Calculated properties

Crystal  Symmetry  System  Method  Remark  Result
InAl$_4$Sb$_5$  No. 44  antisite Sb on the Al sublattice, Wyckoff position 4d (0, 0.2, 0.0)  r2SCAN+rVV10 with HSE06 band edges  further charges may be stable  ZPL of the conduction-band-to-defect transition (initial charge state +1) 0.88 eV; lattice relaxation energy for electron capture by the +1 charge state 0.10 eV; avg. phonon energy (e⁻ capture at q = +1) 25 meV; lower limit of the Huang-Rhys parameter for electron capture at q = +1 4.1; classical barrier for electron capture by multiphonon emission at a center of charge +1 1.51 eV; peak photon energy emitted if electron capture by the +1 charge state is radiative 0.78 eV
silicon(II) bromide  No. 15  -  r2SCAN+rVV10  -  average net Bader charge per Si atom 1.33 e; average net Bader charge per Br atom -0.67 e
SrCoIn$_4$  No. 51  -  r2SCAN meta-GGA  -  bulk elastic modulus 51 GPa
CaNi$_2$Cu$_4$  No. 139  -  r2SCAN meta-GGA  -  average QTAIM atomic volume of Ca 11.7 Å^3; average QTAIM atomic volume of Ni 13.1 Å^3; average QTAIM atomic volume of Cu 13.8 Å^3
SnH4  C2/c  -  optB86b-vdW  -  magnetization M 0.0 μ_B/atom
C16H16CdN6O8  P-1  -  r2SCAN+rVV10  -  per-atom electron population of the occupied Cd(4d) states 10; VBM-referenced center of mass of the occupied Cd 4d partial DOS -6.42 eV; per-atom electron population of the occupied C(2p) states 2.7; VBM-referenced center of mass of the occupied C 2p partial DOS -5.10 eV; per-atom electron population of the occupied O(2p) states 4.6; VBM-referenced center of mass of the occupied O 2p partial DOS -3.09 eV
CaBi$_4$  No. 15  -  r2SCAN+rVV10  -  DOS at E$_F$ with SOC 0.46 per eV per atom
rhombohedral URb6S6  #148  -  r2SCAN+rVV10  -  energy above the hull (EAH) 0.0 meV/atom; cohesive energy per atom 3.73 eV per atom; calculated density 4.03 g/cm³; formation energy per atom including spin-orbit coupling -1.476 eV per atom